According to PBEsol+SOC, AlZnAgSc (space group F-43m, No. 216) has a volume of the conventional unit cell (Z = 4) of 265.2 Å³. According to DFT (r2SCAN), Ag3CuS2 (space group R-3m) has a volume of the conventional unit cell (hexagonal axes, Z = 3) of 435.9 Å³. According to PET-OMat-S+D3(BJ) (machine-learned potential), Ga3PAs2 (space group Cc) has a volume of the conventional unit cell (Z = 4) of 527.1 Å³ and a volume per atom of 21.96 Å³. According to DFT (r2SCAN), TiMn2Te4 (space group Cmmm, No. 65) has a volume of the conventional unit cell (14 atoms) of 379.8 Å³. According to r²SCAN+SOC, WHfCS (space group P-6m2, No. 187) has a volume of the conventional unit cell of 111.1 Å³, a number of atoms in the cell of 8 and a volume per atom of 13.88 Å³. At the DFT (r2SCAN) level, Mg2Cd3Te5 (space group Imm2) shows a volume of the conventional unit cell of 693.0 Å³, a number of formula units Z of 2 and a volume per atom of 34.65 Å³. According to DFT (LDA), SnCdN2 (space group R-3m, No. 166) has a volume of the conventional unit cell (hexagonal axes) of 150.5 Å³, a number of atoms in the cell of 12 and a volume per atom of 12.54 Å³. At the DFT-PBEsol level, Cu4In2Al2S6TeSe (space group P1) shows a volume of the conventional unit cell of 332.7 Å³, a number of atoms in the cell of 16 and a volume per atom of 20.79 Å³. According to DFT (LDA), cubic K2SiH6 (space group Fm-3m) has a volume of the conventional unit cell of 419.7 Å³ and a number of formula units Z of 4. According to DFT-PBE, Zn3MgCd2O6 (space group Cm, No. 8) has a volume of the conventional unit cell of 330.3 Å³, a number of formula units Z of 2 and a volume per atom of 13.76 Å³. According to DFT (r2SCAN), Nb5Cs2O8 (space group P4/mmm, No. 123) has a volume of the conventional unit cell (Z = 2) of 464.7 Å³ and a volume per atom of 15.49 Å³. At the r²SCAN+rVV10 level, Al2YSbS6 (space group Pm, No. 6) shows a volume of the conventional unit cell (10 atoms) of 244.5 Å³. According to DFT (r2SCAN), Pd2Rh7La3 (space group R-3m, No. 166) has a volume of the conventional unit cell (hexagonal axes) of 657.0 Å³ and a number of formula units Z of 3. According to DFT-PBEsol, LaCu2F6 (space group C2/m) has a volume of the conventional unit cell of 265.0 Å³ and a number of atoms in the cell of 18. According to DFT (r2SCAN), HgNb3 (space group Pm-3n, No. 223) has a volume of the conventional unit cell (8 atoms) of 147.1 Å³. According to DFT (r2SCAN), Nb3Ta2P5 (space group R-3m, No. 166) has a volume of the conventional unit cell (hexagonal axes, 30 atoms) of 485.2 Å³.